{"formula": "V0.75Ru0.25O2", "sg": "Pmma", "case": "random alloy", "xc": "r2SCAN+U", "remark": "The cell didn't keep the structure that is given, since the atoms of one kind of site moved 0.13 Å together, so its values are those of a distorted form", "mean magnitude of ms(Ru) inside atomic spheres [μB]": 0.97, "mean magnitude of ms(V) inside atomic spheres [μB]": 0.85, "mean magnitude of ms(O) inside atomic spheres [μB]": 0.05}
{"formula": "Zn0.375Ni0.625WO4", "sg": "P2/c, No. 13", "case": "configurationally random alloy", "xc": "r2SCAN+U", "mean magnitude of ms(Ni) inside atomic spheres [μB]": 1.71}